Calculated properties

Rb2LiPbBr5 (Cmc21); r2SCAN shifted to the HSE06 gap + SOC; refractive index at long wavelengths: 1.88; electronic permittivity: 3.55; refractive index at 589 nm: 1.96; birefringence at long wavelengths: 0.056; birefringence at 589 nm: 0.071; Abbe number: 16
C12H8ClFN4O7 (P-1); r2SCAN+rVV10; nearest neighbours (C–Cl): 1.72 Å